First-principles data

Compound & Symmetry & System & Method & Result \\
\hline
Mg4CdZnO6 & P-3m1 & -0.8% uniaxial strain along [0001] & PET-OMat-S (machine-learned potential) & ΔE vs. the undeformed cell 0.525 meV/atom; uniaxial tensile stress (negative in compression) -2.002 GPa \\
wurtzite-stannite copper cadmium germanium sulfide & - & (010) plane strained biaxially by +1%, remaining dimensions unchanged & PBEsol & ΔE vs. the undeformed cell 1.992 meV/atom; average in-plane stress (tensile positive) 1.791 GPa \\
B2 CoFe & Pm-3m, no. 221 & +2.4% isotropic strain within the (110) plane & MACE-MPA-0 (machine-learned potential) & ΔE vs. the undeformed cell 16.63 meV/atom; average in-plane stress (tensile positive) 9.080 GPa \\
Pt2Si3 & P63/mmc, no. 194 & [11-20] axis strained uniaxially by -0.5% & PET-OMat-S (machine-learned potential) & ΔE vs. the undeformed cell 0.110 meV/atom; uniaxial tensile stress (negative in compression) -0.457 GPa \\